Computed values

Crystal & Symmetry & System & Theory & Strain component in the direction normal to (0001) [%] \\
\hline
layered lithium cobalt oxide & R-3m, no. 166 & +2.4% equibiaxial strain in (0001) & DFT (PBEsol) & -1.560 \\
δ′-niobium nitride & P63/mmc, no. 194 & +2% equibiaxial strain in (0001) & DFT (PBEsol) & -1.052 \\
wurtzite AlN & P63mc & +2% biaxial strain in the (0001) plane & DFT (PBEsol) & -1.261 \\
NiAs-type IrSn & P63/mmc & +0.8% biaxial strain in the (0001) plane & DFT (PBEsol) & -0.670 \\